amorphous aluminum-oxygen (40 at.% Al and 60 at.% O), As-on-Al substitution (As_Al), mean across sites by HSE06 hybrid DFT (remark: this method missed its lab check; a learned potential made the glass) -> E_vert(+2→+1) referenced to the valence band maximum 4.74 eV, vertical charge transition level below the CBM, charge +2 to +1 0.70 eV, E_vert(+1→+2) referenced to the valence band maximum 0.24 eV, vertical charge transition level below the CBM, charge +1 to +2 5.22 eV, E_vert(+1→0) referenced to the valence band maximum 3.91 eV, vertical charge transition level below the CBM, charge +1 to 0 1.55 eV